{"formula": "amorphous Hf51Sc30Sr19 oxide", "xc": "r²SCAN+rVV10", "remark": "a learned potential made the glass", "density [g/cm³]": 6.896, "Young's modulus [GPa]": 117.994, "mean coordination of the cations": 6.147, "mean bond length [Å]": 2.202, "formation energy [eV/atom]": -3.685}
{"formula": "LiCu5V2S8", "sg": "P-42m", "case": "temperature: 300", "xc": "Boltzmann equation in the hybrid HSE06", "mean lattice thermal conductivity at 300 K by the Boltzmann equation in HSE06 [W/(m K)]": 5.91, "lattice thermal conductivity in HSE06 at 300 K in the worst direction [W/(m K)]": 3.44, "ratio of the lattice thermal conductivity in HSE06 at 300 K in the best direction to that in the worst": 2.1, "mean width of the phonons, as a share of their frequency, in HSE06 at 300 K [%]": 2.2, "share of the lattice thermal conductivity that is tunnelling between modes at 300 K by the Boltzmann equation in HSE06 [%]": 1.54}
{"formula": "NaCuRhCl6", "sg": "C2/c", "xc": "r²SCAN+U", "net moment [μB/atom]": 0.00}
{"formula": "Er2MgSe4", "sg": "Fd-3m", "case": "evaluated at temperature T = 300 K", "xc": "r²SCAN+rVV10", "median free path (heat carriers) [nm]": 110, "median speed (heat carriers) [km/s]": 1.8, "median lifetime (heat carriers) [ps]": 43}
{"formula": "bilayer TaS2Cl2", "xc": "r²SCAN+rVV10", "remark": "this method failed a lab check: work of separation", "work of separation [J/m²]": 0.234}
{"formula": "ZnO", "sg": "P63mc", "case": "oxygen-site fluorine (F(O)), 2a site at x = 0, y = 0, z = 0.13, growth conditions giving the lowest defect formation energy", "xc": "r²SCAN with HSE06 band edges", "formation energy with Fermi level at valence band top (charge +1) [eV]": -2.00, "formation energy with Fermi level at valence band top (charge 0) [eV]": 0.40}
{"formula": "K4Be3O5", "sg": "C2/c", "case": "evaluated at temperature T = 300 K", "xc": "DFT (r2SCAN)", "frequency below which heat is carried (50%) [cm-1]": 289, "frequency below which heat is carried (90%) [cm-1]": 465}
{"formula": "CeTi2O6", "sg": "C2/c", "xc": "DFT (r2SCAN)", "mean Bader basin volume (Ce) [Å³]": 15.4, "mean Bader basin volume (Ti) [Å³]": 6.8, "mean Bader basin volume (O) [Å³]": 12.8}
{"formula": "Tl5BiS4", "sg": "C2/m", "xc": "r²SCAN+rVV10", "bulk over shear modulus": 2.01, "longitudinal sound speed [km/s]": 2.37, "transverse sound speed [km/s]": 1.29, "mean sound speed [km/s]": 1.44, "Debye temperature [K]": 141, "minimum lattice thermal conductivity [W/(m K)]": 0.30}
{"formula": "P63/mmc Ti2AlN(0001) on P-62m Pd2Ge(11-21)", "xc": "r²SCAN+rVV10", "work of separation [J/m²]": 4.33, "shortest distance across [Å]": 2.50, "contact potential [eV]": -0.05}
{"formula": "C15H14N2O6", "sg": "P-1", "xc": "hybrid DFT (HSE06)", "theoretical least direct gap [eV]": 3.03, "theoretical band gap with spin-orbit coupling [eV]": 3.03}
{"formula": "HgAl2GeI8", "sg": "C2/m", "xc": "r²SCAN+rVV10", "energy above hull [meV/atom]": 91, "cohesive energy [eV/atom]": 2.50, "density [g/cm³]": 4.52, "formation energy with spin-orbit coupling [eV/atom]": -0.481}